We ran HSE on C9H12O4 in P-1 and found that its computed Eg is 4.67 eV. When RbSrInCl6 in P-31c is calculated with r2SCAN+rVV10, the hole eff. mass (ab plane) is 23 m0 and the c-axis hole mass mh,c is 10 m0. We ran HSE06+SOC on n-type conduction in alpha-potassium octahydrotriborate and found that its 300 K Seebeck coefficient when doped to 1e+18 carriers per cubic centimeter is -636 μV K⁻¹, its 300 K Seebeck coefficient when doped to 1e+19 carriers per cubic centimeter is -438 μV K⁻¹, its 300 K Seebeck coefficient when doped to 1e+20 carriers per cubic centimeter is -246 μV K⁻¹ and its 300 K Seebeck coefficient when doped to 1e+21 carriers per cubic centimeter is -93 μV K⁻¹. When Na4ZnAs2 in R-3m is calculated with HSE, the lowest Γ-point phonon frequency excluding acoustic modes (imaginary reported as negative) is 38.37 cm⁻¹. We ran r²SCAN on Ca2PtGa10 in I4/mmm and found that its absorption cross section per unit volume of a small sphere in water from 400 to 700 nm is 11 μm²/μm³ and its absorption cross section per unit volume of a small sphere in water from 700 to 1350 nm is 5.5 μm²/μm³. We ran GGA-PBEsol on CdSbS2Cl in C2/m (remark: without LO-TO splitting) and found that its maximum zone-center phonon frequency (no LO-TO splitting) is 314 cm⁻¹. When ordered Mg0.5Zn0.5GeO3 in R3 is calculated with GGA-PBEsol, the Hill-averaged shear modulus GH is 81.28 GPa, the polycrystalline Young's modulus (Hill) is 211.8 GPa, the largest normal-mode wavenumber at the simulation cell's Brillouin-zone center is 680.9 cm⁻¹, the enthalpy of mixing ΔH_mix from the R-3 end members MgGeO3 and ZnGeO3 is -4.132 meV/atom, the Poisson's ratio νH in the Hill approximation is 0.303 and the longitudinal wave speed cL in a polycrystal is 7.184 km/s. We ran r2SCAN+rVV10 on Ag4TeCl2 in Cc and found that its average atomic basin volume of silver from Bader analysis is 20.0 Å^3, its average atomic basin volume of tellurium from Bader analysis is 31.3 Å^3 and its average atomic basin volume of chlorine from Bader analysis is 25.4 Å^3. We ran r²SCAN on ordered Mg0.6Zn0.4O in R-3m and found that its computed Eg is 3.66 eV. When AmV(PO4)2 in C2/m is calculated with r2SCAN+U, the E_hull is 22 meV/atom, the density ρ is 5.45 g/cm^3 and the spin-orbit-corrected formation energy per atom is -2.818 eV atom⁻¹. When Na3As (sodium arsenide) in P63/mmc is calculated with HSE06+SOC, the Seebeck coefficient Sa of the undoped material at 600 K is -452 μV K⁻¹, the Seebeck coefficient Sa of the undoped material at 900 K is -291 μV K⁻¹, the intrinsic c-axis thermopower at 600 K is -548 μV K⁻¹ and the intrinsic c-axis thermopower at 900 K is -368 μV K⁻¹. We ran r²SCAN on Ni4PdSe8 in C2/m and found that its CIE L* is 81, its redness (a*) is 1, its color parameter b* is 5 and its chroma C* is 5. When Rb2AgCrS4 in Fddd is calculated with r2SCAN+rVV10, the closest Cr–S contact distance is 2.15 Å, the closest Ag–S contact distance is 2.50 Å and the closest Rb–S contact distance is 3.33 Å. When the (100) surface of FeSO4 (ferrous sulfate) in Pnma (terminated by O over S and 3 O) is calculated with r2SCAN+U, the vertical relaxation of surface oxygen (negative towards the centre of the slab) is -0.04 Å. When ThRu2Si2 in I4/mmm is calculated with r²SCAN, the interband part of Im ε(ω) at a photon energy of 0.5 eV is 24, the interband part of Im ε(ω) at a photon energy of 0.75 eV is 19, the interband part of Im ε(ω) at a photon energy of 1 eV is 14, the interband part of Im ε(ω) at a photon energy of 1.25 eV is 12, the interband part of Im ε(ω) at a photon energy of 1.5 eV is 12 and the interband part of Im ε(ω) at a photon energy of 2 eV is 16. When a Ca-on-Zr substitution complexed with a Si-on-Zr substitution in monoclinic zirconia in P21/c is calculated with PBE0 (remark: the host may rearrange around Ca_Zr–Si_Zr(0); the host may rearrange around Ca_Zr(0)), the pair binding energy (energy released on pairing) for (Ca_Zr–Si_Zr)^{×} from Ca_Zr^{×} + Si_Zr^{×} is 1.21 eV. When Sr3TaN3 in P63/m is calculated with r²SCAN, the E_form is -1.07 eV atom⁻¹. When ZrCo2P2 in P-3m1 is calculated with r²SCAN (remark: doubtful: the average over energy may be far from the value at the Fermi level itself, and can even change the other way), the DOS within ~0.2 eV of EF is 0.791 states/eV per atom. When KIrHCl6 in P1 is calculated with HSE, the maximum absolute site-projected moment within Ir spheres is 0.55 μB. We ran r²SCAN on Mn5SiP2 in Immm and found that its ωp is 3.05 eV, its r.m.s. Fermi speed is 3.09 ×10⁵ m/s, its bulk resistivity × electron mean free path is 17.6 ×10⁻¹⁶ Ω m², its lowest plasma frequency ωp is 2.77 eV, its highest plasma frequency ωp in any direction is 3.51 eV and its ρλ product along the best axis is 14.0 ×10⁻¹⁶ Ω m². We ran r2SCAN with HSE06 band edges on a missing Na atom in Na2LuMoO4(PO4) in Ibca (growth conditions giving the lowest defect formation energy) and found that its formation energy with the Fermi level at midgap is 0.59 eV. When CrPd3 in I4/mmm (pressurized to 10 GPa) is calculated with r2SCAN+SOC, the DOS within ~0.2 eV of EF is 1.151 states/eV per atom, the maximum spin magnetic moment on a single atom is 3.410 μB and the maximum magnitude of the site-projected orbital moment is 0.034 μB. When ZrCoRuSn in F-43m is calculated with r²SCAN, the ωp is 2.99 eV, the r.m.s. Fermi speed is 3.99 ×10⁵ m/s and the bulk resistivity × electron mean free path is 23.4 ×10⁻¹⁶ Ω m². When Sc2Hf2BiSb in I4mm is calculated with r²SCAN, the V/N is 23.3 Å^3/atom.